DFT results

At the DFT-r2SCAN level, CsPrCdS3 [Cmcm, #63] shows a mass density of 4.32 g/cm³.

According to r²SCAN+rVV10, TbSn3Bi5 [P4/mmm, #123] has a mass density of 9.25 g/cm³, a ΔE vs. competing phases of 166 meV atom⁻¹ and a density of states at the Fermi level of 0.57 per eV per atom.

According to DFT-r2SCAN, Ti2AuGa [Cmcm, #63] has a mass density of 9.24 g/cm³, a ΔE vs. competing phases of 5 meV atom⁻¹, an E_coh of 4.41 eV per atom and a density of states at the Fermi level of 0.64 per eV per atom.

According to r²SCAN+rVV10, Ca3RhBi3 [Pnma, #62] has a mass density of 6.52 g/cm³, a ΔE vs. competing phases of 89 meV atom⁻¹, an E_coh of 3.63 eV per atom and a density of states at the Fermi level of 0.35 per eV per atom.

According to r²SCAN+D3(BJ), tetraarsenic trisulfide [R-3m, #166] has a mass density of 4.472 g/cm³, an average nearest-neighbor distance ⟨d_NN⟩ of 2.512 Å, a cell length a of 3.630 Å, a unit-cell parameter c of 77.28 Å and a first-shell ⟨d⟩ at the As site of 2.549 Å. Experiment gives As4S3 (dimorphite (II), Pnma) a density of 3.58 g/cm³ (natural mineral).

According to DFT-r2SCAN, TiNb4S4 [I4/m, #87] has a mass density of 5.92 g/cm³, an E_coh of 5.79 eV per atom and a density of states at the Fermi level of 0.513 per eV per atom.

At the DFT-r2SCAN level, Pd2RuO6 [P4_2/mnm, #136] shows a mass density of 7.08 g/cm³.

According to DFT-r2SCAN, Ta2RuCo3 [R-3m, #166] has a mass density of 13.49 g/cm³, an average nearest-neighbor distance ⟨d_NN⟩ of 2.527 Å, a cell length a of 4.764 Å, a unit-cell parameter c of 12.02 Å and an average distance from the Ta site to its 16 nearest neighbors of 2.853 Å.